First-principles data

- TbZnPO (space group R-3m): r2SCAN field gradient Vzz (O) -1.76 ×10²¹ V/m², field gradient's asymmetry (O) 0.00, quadrupole coupling size (O) 1.09 MHz, highest NQR line (O) 0.327 MHz
- monoclinic C4H10N2O10Zn (space group No. 15): r2SCAN+rVV10 field gradient Vzz (N) 0.81 ×10²¹ V/m², field gradient's asymmetry (N) 0.13, quadrupole coupling size (N) 0.399 MHz, highest NQR line (N) 0.312 MHz, field gradient Vzz (Zn) 3.01 ×10²¹ V/m², field gradient's asymmetry (Zn) 0.96
- tetragonal GaIrRhNb (space group No. 119): r2SCAN field gradient Vzz (Ga) 2.92 ×10²¹ V/m², field gradient's asymmetry (Ga) 0.00, quadrupole coupling size (Ga) 12.1 MHz, highest NQR line (Ga) 6.03 MHz
- tetragonal BiAlNi2Hf2 (space group No. 122): r2SCAN field gradient Vzz (Hf) 9.59 ×10²¹ V/m², field gradient's asymmetry (Hf) 0.97, quadrupole coupling size (Hf) 781 MHz, highest NQR line (Hf) 150 MHz, field gradient Vzz (Ni) -4.98 ×10²¹ V/m², field gradient's asymmetry (Ni) 0.92
- orthorhombic ZrCaF6 (space group No. 67): r2SCAN field gradient Vzz (Ca) 2.25 ×10²¹ V/m², field gradient's asymmetry (Ca) 0.31, quadrupole coupling size (Ca) 2.22 MHz, highest NQR line (Ca) 0.471 MHz, field gradient Vzz (Zr) 9.76 ×10²¹ V/m², field gradient's asymmetry (Zr) 0.22
- orthorhombic AgRb2Sb (space group No. 63): r2SCAN+rVV10 field gradient Vzz (Sb) -9.20 ×10²¹ V/m², field gradient's asymmetry (Sb) 0.71, quadrupole coupling size (Sb) 121 MHz, highest NQR line (Sb) 33.5 MHz
- paramontroseite VO2 (space group No. 62): r2SCAN+U field gradient Vzz (V) 7.77 ×10²¹ V/m², field gradient's asymmetry (V) 0.36, quadrupole coupling size (V) 9.77 MHz, highest NQR line (V) 2.07 MHz
- orthorhombic PtCuAgO4 (space group No. 74): r2SCAN+U field gradient Vzz (Ag) 5.68 ×10²¹ V/m², field gradient's asymmetry (Ag) 0.22, field gradient Vzz (Cu) -11.9 ×10²¹ V/m², field gradient's asymmetry (Cu) 0.25, quadrupole coupling size (Cu) 63.2 MHz, highest NQR line (Cu) 31.9 MHz
- Sc8P3OS4 (space group R-3m): r2SCAN field gradient Vzz (P) 0.37 ×10²¹ V/m², field gradient's asymmetry (P) 0.72, field gradient Vzz (O) 0.75 ×10²¹ V/m², field gradient's asymmetry (O) 0.00, quadrupole coupling size (O) 0.463 MHz, highest NQR line (O) 0.139 MHz
- rhombohedral TcSrLi3N3 (space group No. 148): r2SCAN field gradient Vzz (N) -2.65 ×10²¹ V/m², field gradient's asymmetry (N) 0.20, quadrupole coupling size (N) 1.31 MHz, highest NQR line (N) 1.05 MHz
- monoclinic C10H11N3O (space group No. 9): r2SCAN+rVV10 field gradient Vzz (O) -15.2 ×10²¹ V/m², field gradient's asymmetry (O) 0.23, quadrupole coupling size (O) 9.39 MHz, highest NQR line (O) 2.79 MHz
- Th6Mn23-type Fe23Y6: r2SCAN field gradient Vzz (Y) 7.93 ×10²¹ V/m², field gradient's asymmetry (Y) 0.00